rhombohedral Ni3Se2 (01-12)/monoclinic SrBiO3 (010) was studied in r2SCAN+rVV10, where its minimum atom–atom distance between film and substrate equals 1.82 angstrom and its interfacial dipole energy equals 0.19 eV.
cubic LaMg3 (100)/cubic La2Sn2O7 (100) was studied in r2SCAN+rVV10, where its minimum atom–atom distance between film and substrate equals 2.26 angstrom.